* tellurium (Te) (P3_121), 1.5 GPa: PBEsol lowest Γ-point phonon frequency excluding acoustic modes (imaginary reported as negative) 79.84 cm^-1, mean linear thermal expansivity at 300 K 10.88 ppm/K, linear thermal expansion coefficient perpendicular to the c axis at 300 K 13.99 ppm/K, heat-capacity-weighted average of the mode Grüneisen parameters at 300 K 1.080, isobaric heat capacity at 300 K 24.75 J/(mol K), entropy at 298.15 K 47.76 J/(mol K); vs measured: Te (A8, P3121) at ambient pressure: linear thermal expansion coefficient 16.8 10⁻⁶/K (313 K); Te (P3121) at ambient pressure: Grüneisen parameter 0.92 (298 K); Te (hexagonal (trigonal symmetry), P3121) at ambient pressure: standard entropy 11.88 cal/(mol K) (298 K); Te (trigonal, P3121) at ambient pressure: linear thermal expansion coefficient 27.5 10⁻⁶/K (in the basal plane, 303 K); Te (γ-Se type, P3121) at ambient pressure: heat capacity 25.6 J/(mol K)